DFT results

formula  space group  theory  result
GaF3  R-3c  revTPSS  unit-cell volume (hexagonal axes, 24 atoms) 281.6 Å³
monoclinic Y2O2(C2O4)  C2/m, No. 12  r2SCAN meta-GGA  unit cell volume (20 atoms) 240.2 Å³
trigonal ScAg3Zn8  P3m1, No. 156  r2SCAN meta-GGA  cell volume V 185.0 Å³; number of atoms in the cell 12; volume per atom 15.42 Å³
RhCu3  I4/mmm  r2SCAN meta-GGA  conventional cell volume (8 atoms) 97.53 Å³
trigonal In3PAs2  P3m1, No. 156  GFN1-xTB (tight binding)  cell volume V 165.1 Å³; number of formula units Z 1
PtCo3  Imm2  DFT-LDA  unit cell volume (Z = 2) 91.28 Å³
ErHg  Pm-3m  r2SCAN meta-GGA  conventional cell volume (Z = 1) 48.84 Å³; volume per atom 24.42 Å³
tetragonal Pb2HfSnO6  P4/mmm, No. 123  DFT (PBEsol)  unit cell volume 137.5 Å³; number of formula units Z 1
TiTe3  P21/m  HSE06+D3(BJ)  volume of the unit cell (8 atoms) 197.5 Å³
hexagonal AlZn3  P6_3/mmc, No. 194  DFT (PBEsol)  unit cell volume 118.1 Å³; number of atoms in the cell 8
rhombohedral Zn5SSe2Te2  R3m, No. 160  DFT (PBEsol)  volume of the conventional unit cell (hexagonal axes) 716.0 Å³; number of atoms in the cell 30; volume per atom 23.87 Å³
monoclinic InNbO4  P2/c, No. 13  r²SCAN+D4  cell volume V 144.1 Å³; number of atoms in the cell 12
tetragonal Pb3SnSe4  I4/mmm, No. 139  r2SCAN meta-GGA  volume of the unit cell (16 atoms) 463.4 Å³
C  Fd-3m  GFN1-xTB (tight binding)  cell volume 44.53 Å³; number of atoms in the cell 8
orthorhombic Ta3Sn  Cmcm, No. 63  DFT (PBEsol)  conventional cell volume 294.0 Å³; number of atoms in the cell 16
monoclinic AuSbO4  P2_1/c, No. 14  r2SCAN meta-GGA  conventional cell volume 138.2 Å³; number of atoms in the cell 12